| formula | symmetry | case | functional | remark | result |
|---|---|---|---|---|---|
| IrPtAl2 | Cmme | - | PBEsol | - | transverse speed of sound in a polycrystal 2.554 km/s; elastic Debye temperature 352.2 K |
| Co9Ge4B2 | I-42m | - | r2SCAN | - | volume 11 Å³/atom |
| P42/mnm IrO2(100) on R-3c Ni3C(01-12) | - | - | r2SCAN+rVV10 | - | work of separation 3.18 J/m²; shortest distance across 1.89 Å; contact potential 1.41 eV |
| HfP2S6 | Fdd2 | S vacancy, site 16b at 0.01 0.22 0.99, in the growth that favours it most | r2SCAN+rVV10 with HSE06 band edges | further charges may be stable; From another starting structure this defect rearranged the whole cell, so a lower form exists, its energies are upper limits, and its levels may be wrong | formation energy with Fermi level in mid gap 0.90 eV |